HSE06 gives Pb$_{2}$AgLiCl$_{6}$ [R3, No. 146] a calculated maximum gap around the Fermi energy of 4.702 eV and a calculated E$_{gap}$ (HOMO-LUMO) of 4.702 eV.
HSE06 predicts that neutral interstitial O in WV$_{2}$HfO$_{10}$ [P4, No. 75] (calculated in a cell of 28 atoms) has a calculated maximum gap around the Fermi energy of 2.288 eV and a calculated E$_{gap}$ (HOMO-LUMO) of 2.288 eV.
HSE06 gives a neutral O vacancy (4-fold site) in CdVO3 [Pnma] (40-atom cell) a calculated maximum gap around the Fermi energy of 2.570 eV, a calculated E$_{gap}$ (HOMO-LUMO) of 2.570 eV, a total magnetic moment per cell of 8 μB and a largest single-site spin moment (m$_{max}$) of 0.790 μB.
Experiment gives ZnAs2 (P21/c) a band gap of 0.9 eV (298 K). PBE0 predicts that monoclinic ZnAs$_{2}$ has a calculated maximum gap around the Fermi energy of 1.621 eV and a calculated E$_{gap}$ (HOMO-LUMO) of 1.621 eV.
PBEsol gives Si-site Mn in Ba$_{3}$SiO$_{5}$ [I4/mcm, No. 140] (on 1 of 4 sublattice sites) a calculated maximum gap around the Fermi energy of 0.941 eV and a calculated E$_{gap}$ (HOMO-LUMO) of 0.941 eV.
r2SCAN0 gives a neutral Au-site vacancy (site 2 of 2) in AuScO$_{3}$ [Cmmm, No. 65] (calculated in a cell of 30 atoms) a calculated maximum gap around the Fermi energy of 3.331 eV, a calculated E$_{gap}$ (HOMO-LUMO) of 3.331 eV, a total magnetic moment per cell of 1 μB and a largest single-site spin moment (m$_{max}$) of 0.588 μB.
GW (G0W0@r2SCAN) predicts that Ru substituting for Fe in ZrTiFe2Ir2Al2 [P-4m2] (1 in 8) has a calculated maximum gap around the Fermi energy of 0.882 eV and a calculated E$_{gap}$ (HOMO-LUMO) of 0.882 eV.
HSE06 gives neutral He in an interstitial position in InZnF$_{5}$ [C2/c, No. 15] (calculated in a cell of 28 atoms) a calculated maximum gap around the Fermi energy of 5.638 eV and a calculated E$_{gap}$ (HOMO-LUMO) of 5.638 eV.